Q: What does r²SCAN give for monoclinic Zn$_2$As$_2$O$_7$ in C2/m?
A: The theoretical band gap is 2.7 eV.

Task: estimate the r²SCAN result for AmSbO4 in P21/c.
Answer: theoretical band gap 0.7 eV

Q: What does GW (G0W0@r²SCAN) give for WO3 in P4/nmm?
A: The theoretical band gap is 1.7 eV.
Experiment gives WO3 (monoclinic) a band gap of 2.6 eV (approximate value).

Q: What does HSE06 give for orthorhombic Mg$_2$GeO$_4$ in Imma?
A: The theoretical band gap is 4.9 eV.
Experimentally, Mg2GeO4 (spinel, Fd-3m) has an optical gap of 5.1 eV (film, spectroscopic ellipsometry).